Computed values

## HfNi6Ga6 (Immm)
r2SCAN results
N(E<sub>F</sub>) with SOC: 0.52 per eV per atom

## Ni1 Pt1 Ru1 Ti1 (Pmmm)
r2SCAN results
N(E<sub>F</sub>) with SOC: 0.84 per eV per atom
atomisation energy per atom including spin-orbit effects: 5.70 eV/atom